With DFT-HSE06, we obtain for the (10-10) surface of Cs5CuAs2 [R-3m] (5.3 Å film) (remark: doubtful: it includes the strain energy of another functional's geometry) a γ_surf of 0.18 J/m2.
With DFT-PBEsol, we obtain for the rubidium strontium rhodium fluoride RbSrRhF6 [F-43m, No. 216] a CBM effective mass of 1.83 m_e.
Calculations on Ba4SrRh2Pd2Ge4H5F [Imm2, No. 44] with DFT-r2SCAN yield an ωp,mid/ωp,min of 10.2.
With DFT-r2SCAN, we obtain for Ti2Pt9Cu [P4/mmm] a L* of 84, a CIELAB a* of -1, a yellowness (b*) of -1 and a C*ab of 1.